DFT results

- monoclinic Mg3Ga2Se6 (space group C2, #5): r2SCAN meta-GGA volume 25.9 Å³ per atom
- orthorhombic ScVO4 (scandium vanadate) (space group Cmcm, #63), O interstitial (O_i): r2SCAN with HSE06 band edges transition level above valence band (+2/+1) 0.19 eV, transition level below conduction band (+2/+1) 4.44 eV, transition level above valence band (+1/0) 1.81 eV, transition level below conduction band (+1/0) 2.82 eV, transition level above valence band (0/-2) 2.92 eV, transition level below conduction band (0/-2) 1.70 eV
- L12 PdAu3: r2SCAN meta-GGA bulk modulus 161 GPa
- LiCuV4O12 (space group C2): r2SCAN meta-GGA mean Bader basin volume (Li) 3.2 Å³, mean Bader basin volume (Cu) 7.6 Å³, mean Bader basin volume (V) 7.4 Å³, mean Bader basin volume (O) 15.8 Å³